DFT results

We ran r²SCAN+rVV10 on C18H32Cl2CoN12O4 (P-1) and found that its modulus of rigidity is 5.3 GPa, its elastic modulus (E) is 14.2 GPa, its negative ratio of transverse to axial strain is 0.33, its mass density is 1.52 g cm⁻³, its bulk modulus −V(∂P/∂V) is 12.9 GPa and its Ranganathan–Ostoja-Starzewski anisotropy index is 1.6.
We ran r²SCAN on Sr3BiO6 (P2_1/c) and found that its modulus of rigidity is 34.7 GPa, its elastic modulus (E) is 92.7 GPa, its negative ratio of transverse to axial strain is 0.33, its mass density is 5.86 g cm⁻³, its bulk modulus −V(∂P/∂V) is 92.4 GPa and its Ranganathan–Ostoja-Starzewski anisotropy index is 0.40.
We ran r²SCAN+rVV10 on YTlSn (I4_1/amd) and found that its modulus of rigidity is 30 GPa and its elastic modulus (E) is 78 GPa.
We ran r²SCAN on Pd7InSn2 (I4/mmm) and found that its modulus of rigidity is 35.1 GPa, its elastic modulus (E) is 97.2 GPa, its negative ratio of transverse to axial strain is 0.38, its mass density is 10.2 g cm⁻³, its bulk modulus −V(∂P/∂V) is 139 GPa and its Ranganathan–Ostoja-Starzewski anisotropy index is 1.2.
When Ca2RhPdSn4 (Amm2) is calculated with r²SCAN, the modulus of rigidity is 32.4 GPa, the elastic modulus (E) is 84.1 GPa, the negative ratio of transverse to axial strain is 0.30, the mass density is 6.99 g cm⁻³, the bulk modulus −V(∂P/∂V) is 67.2 GPa and the Ranganathan–Ostoja-Starzewski anisotropy index is 0.99.
We ran r²SCAN on Sr2Pt2Ga (C2/c) and found that its modulus of rigidity is 33.2 GPa, its elastic modulus (E) is 86.5 GPa, its negative ratio of transverse to axial strain is 0.30, its mass density is 8.98 g cm⁻³, its bulk modulus −V(∂P/∂V) is 72.5 GPa and its Ranganathan–Ostoja-Starzewski anisotropy index is 0.21.
When YSc2Ni2 (Cmc2_1) is calculated with r²SCAN, the modulus of rigidity is 20.2 GPa, the elastic modulus (E) is 56.1 GPa, the negative ratio of transverse to axial strain is 0.39, the mass density is 5.01 g cm⁻³, the bulk modulus −V(∂P/∂V) is 82.3 GPa and the Ranganathan–Ostoja-Starzewski anisotropy index is 1.4.
We ran r²SCAN on MnFe14Ga (Cmmm) and found that its modulus of rigidity is 53 GPa.
We ran r²SCAN on LiAlW4Si7N16 (R-3m) and found that its modulus of rigidity is 83 GPa and its elastic modulus (E) is 202 GPa.
We ran PBEsol on ordered Zr0.5Ti0.5Mn2 (P6_3mc) and found that its modulus of rigidity is 51 GPa and its elastic modulus (E) is 142 GPa.
We ran r²SCAN+rVV10 on Sr6TeSe3S2 (C2/m) and found that its modulus of rigidity is 30.6 GPa, its elastic modulus (E) is 75.2 GPa, its negative ratio of transverse to axial strain is 0.23, its mass density is 4.34 g cm⁻³, its bulk modulus −V(∂P/∂V) is 46.4 GPa and its Ranganathan–Ostoja-Starzewski anisotropy index is 0.67.
We ran r²SCAN on Ta2Ru5AlB2 (P4/mbm) and found that its modulus of rigidity is 161 GPa, its elastic modulus (E) is 407 GPa, its negative ratio of transverse to axial strain is 0.26, its mass density is 12 g cm⁻³, its bulk modulus −V(∂P/∂V) is 286 GPa and its Ranganathan–Ostoja-Starzewski anisotropy index is 0.02.
When graphite (C) (P6_3/mmc) is calculated with r²SCAN+rVV10, the modulus of rigidity is 121 GPa, the elastic modulus (E) is 291 GPa, the negative ratio of transverse to axial strain is 0.21, the mass density is 2.29 g cm⁻³, the bulk modulus −V(∂P/∂V) is 38.5 GPa and the Ranganathan–Ostoja-Starzewski anisotropy index is 119. Experiment gives it a shear modulus of 9.7 GPa (graphite, polycrystal, 298 K, isotropic graphite, extrapolated to zero porosity), a Young's modulus of 980 GPa (graphite, single crystal, whisker, tensile along its axis), a Poisson's ratio of 0.31 (graphite, polycrystal, 298 K, isotropic graphite, extrapolated to zero porosity), a density of 2.25 g/cm³ (hexagonal (graphite)) and a bulk modulus of 34 GPa (graphite).
When La2Ru4Ge3P (P4mm) is calculated with r²SCAN, the modulus of rigidity is 74.0 GPa, the elastic modulus (E) is 185 GPa, the negative ratio of transverse to axial strain is 0.25, the mass density is 8.41 g cm⁻³, the bulk modulus −V(∂P/∂V) is 120 GPa and the Ranganathan–Ostoja-Starzewski anisotropy index is 0.32.
When Ba2CaPd3O6 (Fmmm) is calculated with r²SCAN+rVV10, the modulus of rigidity is 30 GPa and the elastic modulus (E) is 80 GPa.
We ran r²SCAN on Zr2Be2SiB (P-62m) and found that its modulus of rigidity is 140 GPa and its elastic modulus (E) is 324 GPa.